{"compound": "NaLi2LaAs2", "space_group": "P-3m1", "method": "derived from G0W0 from r²SCAN", "calculated band gap by G0W0 [eV]": 1.11}
{"compound": "B₃IrS₃", "space_group": "Cmc2₁", "method": "G0W0 from r²SCAN", "calculated band gap by G0W0 [eV]": 3.33}
{"compound": "Hf2SnGeTe6", "space_group": "Cm", "system": "gap: G0W0, wavelength: 1064, thickness: 500", "method": "derived from G0W0 from r²SCAN", "calculated band gap by G0W0 [eV]": 0.64}